Calculated properties

[r2SCAN50] silver zinc lead sulfide (Ag₂ZnPbS₄) [#82], -1.5% biaxial strain in the (001) plane: calculated band gap = 3.06 eV
[DD-RSH-CAM+SOC] wolframite-type ScTaO₄ [#13]: calculated band gap = 7.11 eV
[DFT-HSE06] K3Tl3AgBr8 [C2/m]: calculated band gap = 0.59 eV
[DFT-HSE06] C₈H₁₃ClN₄O₃ [#5]: calculated band gap = 5.80 eV
[DFT-HSE06] intermetallic Fe₂CoPtNi₂(110) slab [#99], 7.3 Å film: calculated band gap = 0.00 eV
[DFT (LDA)] intermetallic Co₅Pd [#164], at 5 GPa: calculated band gap = 0.00 eV
[r2SCANh] cesium erbium zinc telluride (CsErZnTe₃) [#63] (remark: 4f levels left out): calculated band gap = 2.28 eV [experiment: band gap = 2.12 eV (approximate value)]
[TASK] indium aluminum selenide (InAlSe₃) [#155]: calculated band gap = 1.46 eV
[DFT-HSE06] sodium lithium indium chloride (NaLiIn₂Cl₄) [#1]: calculated band gap = 1.86 eV
[SCAN] cesium chromium telluride (CsCrTe₂) [#160], at 1.5 GPa: calculated band gap = 0.72 eV
[DFT-r2SCAN] Ba2Au3ZnSn4 [P-4m2]: calculated band gap = 0.00 eV
[DFT-HSE06] silver cadmium tin telluride (Ag₂CdSnTe₄) [#121], -1% uniaxial strain along [001]: calculated band gap = 0.57 eV
[vdW-DF3-opt1] indium gallium fluoride (In₂GaF₅) [#107], +1% uniaxial strain along [110]: calculated band gap = 2.59 eV
[DFT-HSE06] Ti4GaGeN2 [P-6m2]: calculated band gap = 0.00 eV
[DD-r2SCANH with spin-orbit coupling] Cu(N₂)(AsF₆) [#19]: calculated band gap = 7.71 eV
[DFT-HSE06] InGaSTe₂ [#9], -0.5% biaxial strain in the (001) plane: calculated band gap = 2.13 eV
[DFT-PBEsol] intermetallic Ti₂Cu₃Ni [#65], on the lattice of Ti2Cu3Al: calculated band gap = 0.00 eV
[mTASK] zinc nitride (ZnN₆) [#5], +3% uniaxial strain along [100], other dimensions held: calculated band gap = 4.77 eV
[DFT-HSE06] barium strontium niobium oxide (Ba₅Sr₂Nb₃O₁₅) [#79]: calculated band gap = 0.13 eV
[DFT-HSE06] Ba2CaGa2O6 [I4/mmm]: calculated band gap = 2.82 eV
[DFT-HSE06] rubidium thallium iodide (RbTlI₂) [#123]: calculated band gap = 2.61 eV
[DFT-HSE06] indium scandium oxide (InScO₃) [#155], on the lattice of InGaO3: calculated band gap = 4.98 eV
[DFT-HSE06] elpasolite Cs₂NaErBr₆ (remark: 4f levels left out): calculated band gap = 5.63 eV
[PBEsol0] ScIn2N3 [P-3m1], -2.25% biaxial strain in the (0001) plane: calculated band gap = 2.96 eV
[DFT-HSE06] Zr2HfNbSe8 [C2/m], +1% biaxial strain in the (100) plane: calculated band gap = 0.00 eV
[PBEsol+DMFT] chromium rhodium telluride (CrRh₂Te₄) [#12], -3% biaxial strain in the (100) plane, other dimensions held: calculated band gap = 0.00 eV
[r2SCANh] Lu2CuFeO5 [R3m]: calculated band gap = 1.81 eV
[HSE12s] intermetallic TaVPt₆ [#65], +2.4% biaxial strain in the (001) plane: calculated band gap = 0.00 eV
[DFT-HSE06] Mo4Pt3Rh [Cmm2]: calculated band gap = 0.00 eV
[HSE06+D3] magnesium sulfide (MgS) [#216]: calculated band gap = 4.73 eV
[DFT-r2SCAN] titanium palladium oxide (Ti₃PdO) [#63]: calculated band gap = 0.00 eV
[DFT-r2SCAN] SrSbBiO6 [P312], +3% uniaxial strain along [11-20]: calculated band gap = 2.11 eV